Compound; Space group; Case; Functional; Result
Ag2BeSnS4; No. 121; electrons; HSE06 with spin–orbit coupling; "(S²σ/τ)_max at T = 300 K subject to abs(S) ≥ 100 μV/K 2.0 ×10¹⁰ W/(m K² s); (S²σ/τ)_max at T = 600 K subject to abs(S) ≥ 100 μV/K 6.0 ×10¹⁰ W/(m K² s); (S²σ/τ)_max at T = 900 K subject to abs(S) ≥ 100 μV/K 26 ×10¹⁰ W/(m K² s)"
SrHgAs2O7; No. 2; -; HSE06 hybrid DFT; calculated band gap 3.20 eV
cupric phosphate; No. 14; -; r2SCAN meta-GGA; "mass density 4.63 g/cm^3; E_hull (compound itself excluded from the hull) 7 meV/atom; E_coh 4.83 eV atom⁻¹"
four-layer hexagonal barium ruthenate; -; at 300 K; r2SCAN meta-GGA; "Λ_median of heat-carrying phonons 14 nm; median heat-carrier speed 2.2 km/s; median heat-carrier lifetime 6.6 ps"